Calculated properties

With GW (G₀W₀@r2SCAN), we obtain for BaPdS2 (space group Cmcm) a QP weight at the VBM of 0.72 and a Z(CBM) of 0.74.